{"compound": "monoclinic Hf2SnS4Se2", "space_group": "No. 8", "method": "PET-OMAD-S+D3(BJ) (machine-learned potential)", "unit cell volume [Å³]": 387.4, "number of atoms in the cell": 18}
{"compound": "tetragonal MgLaAuGe2", "space_group": "No. 119", "method": "r²SCAN-L", "unit cell volume (Z = 2) [Å³]": 212.9, "volume per atom [Å³]": 21.29}